DFT results

Calculations on a hexagonal CdS(10-10)/tetragonal LaCuOS(001) heterostructure with r2SCAN+rVV10 with HSE06 band edges yield a barrier height for holes going from CdS to LaCuOS of -1.39 eV and a barrier height for electrons going from LaCuOS to CdS of -2.05 eV.